Computed values

We ran HSE06+BSE on BaSF₆ (No. 5) and found that its binding energy of the lowest direct exciton is 2.195 eV, its energy of the lowest bright exciton is 3.901 eV, its onset of strong absorption (10 per μm) is 3.744 eV, its reflectance at 589 nm is 6.978 % and its refractive index at 589 nm is 1.718.

We ran r2SCAN+rVV10 on an YCo₅ (0001) [P6/mmm]/CdS (0001)A [P6₃mc] stack (remark: this method failed a lab check: work of separation) and found that its work of separation is 2.00 J/m².

When Y₂MgRu₃ (No. 194) is calculated with r²SCAN, the elastic constant (C11) is 189 GPa, the elastic constant (C12) is 124 GPa, the elastic constant (C13) is 78.9 GPa, the elastic constant (C33) is 174 GPa and the elastic constant (C44) is 11.2 GPa.

We ran r2SCAN+rVV10 on chalcopyrite MgSnSb₂ and found that its shear modulus is 18.1 GPa, its Young's modulus is 47.4 GPa, its Poisson ratio is 0.31, its density is 4.68 g/cm³, its hydrostatic bulk modulus is 42.1 GPa and its universal anisotropy index is 0.70.